Calculated properties

* Y3TaO7 (C2221): DFT (r2SCAN) single-crystal elastic constant C44 104 GPa, single-crystal elastic constant C55 98.2 GPa, single-crystal elastic constant C66 77.5 GPa
* triclinic Li2CuW2O8 (P-1): DFT (r2SCAN) single-crystal elastic constant C11 211 GPa, single-crystal elastic constant C12 70.2 GPa, single-crystal elastic constant C13 64.8 GPa, single-crystal elastic constant C22 209 GPa, single-crystal elastic constant C23 72.4 GPa, single-crystal elastic constant C33 151 GPa